Calculated properties

Task: estimate the r²SCAN+U result for rhombohedral Ba₂La₂NiW₂O₁₂ (R3̄m).
Answer: site-averaged Ni spin moment (incl. induced contributions) 2 μB

Task: estimate the r2SCAN meta-GGA result for ScMgGe (Pnma).
Answer: site-averaged Sc spin moment (incl. induced contributions) 0.43 μB

Q: What does r²SCAN+U give for monoclinic Ca₂CrMoO₆ (P2₁/c)?
A: The site-averaged Cr spin moment (incl. induced contributions) is 3 μB and the site-averaged Mo spin moment (incl. induced contributions) is 1 μB.

Q: What does r2SCAN meta-GGA give for InRuO4 (P21/c)?
A: The site-averaged Ru spin moment (incl. induced contributions) is 2.69 μB.

Task: estimate the r2SCAN meta-GGA result for tetragonal Zr₂TiNb (P4/mmm) (remark: The state that began with all its spins parallel has moments of quite other sizes, and lies 71 meV per spin above this order in r2SCAN, which is far less than in the model. So its spins don't follow the model, and none of these values can be relied on).
Answer: site-averaged Ti spin moment (incl. induced contributions) 2.67 μB and site-averaged Nb spin moment (incl. induced contributions) 1.88 μB

Q: What does r2SCAN meta-GGA give for monoclinic In₂Cr₂TiS₆ (C2/m)?
A: The site-averaged Cr spin moment (incl. induced contributions) is 3 μB.

Q: What does r2SCAN meta-GGA give for monoclinic gadolinium hafnate (Gd₂Hf₂O₇) (C2/m)?
A: The site-averaged Gd spin moment (incl. induced contributions) is 7 μB.

Task: estimate the r2SCAN meta-GGA result for ilmenite-type NiMnO3 (R-3).
Answer: site-averaged Ni spin moment (incl. induced contributions) 1.85 μB and site-averaged Mn spin moment (incl. induced contributions) 2.84 μB

Q: What does r²SCAN+U give for monoclinic BaCaCoO₄ (P2₁/m)?
A: The site-averaged Co spin moment (incl. induced contributions) is 5 μB.

Q: What does r²SCAN+U give for trigonal NaNiRhCl₆ (P3̄1c)?
A: The site-averaged Ni spin moment (incl. induced contributions) is 2 μB.

Task: estimate the r2SCAN meta-GGA result for hexagonal ZrMnC (P6̄2m).
Answer: site-averaged Mn spin moment (incl. induced contributions) 2.56 μB

Q: What does r2SCAN meta-GGA give for V6MnFe (Pm-3)?
A: The site-averaged V spin moment (incl. induced contributions) is 0.41 μB, the site-averaged Mn spin moment (incl. induced contributions) is 2.4 μB and the site-averaged Fe spin moment (incl. induced contributions) is 1.73 μB.

Task: estimate the r²SCAN+U+rVV10 result for monoclinic CsCoRuCl₆ (C2).
Answer: site-averaged Co spin moment (incl. induced contributions) 3 μB and site-averaged Ru spin moment (incl. induced contributions) 1 μB

Task: estimate the r2SCAN meta-GGA result for hexagonal RaMnO₃ (P6₃/mmc).
Answer: site-averaged Mn spin moment (incl. induced contributions) 2.82 μB

Q: What does r2SCAN meta-GGA give for rhombohedral Cs₃Co₂Br₈ (R3̄m)?
A: The site-averaged Co spin moment (incl. induced contributions) is 3.49 μB.

Q: What does r2SCAN meta-GGA give for tetragonal Mo₅Cr₄ (I4/mmm) (remark: The state that began with all its spins parallel has lost its moments, and lies 208 meV per spin above this order in r2SCAN, which is far less than parallel spins do in the model. So its spins don't follow the model, and none of these values can be relied on)?
A: The site-averaged Cr spin moment (incl. induced contributions) is 1.55 μB.

Q: What does r²SCAN+U give for inverse weberite ZnFeF₅·2H₂O?
A: The site-averaged Fe spin moment (incl. induced contributions) is 5 μB.